Computed values

Formula  Symmetry  Theory  Cell volume (24 atoms) [Å³]
monoclinic SrZr(AsO4)2  C2/m  DFT (r2SCAN)  359.8